Calculated properties

crystal, space group, functional, energy gain of the most stable altermagnetic configuration over the lowest non-altermagnetic one [meV per magnetic atom]
chromium orthoniobate, I4₁md, r2SCAN+U, -11.5